Simulation summary

MoZnAl2 (I-4m2) was studied in DFT-r2SCAN, where its total magnetic moment equals 0.00 μB/formula unit. Within DFT-r2SCAN, Li2EuGeS4 (I-42m) (remark: in its own antiferromagnetic order) is found to have a magnetic moment per formula unit of 0.00 μB.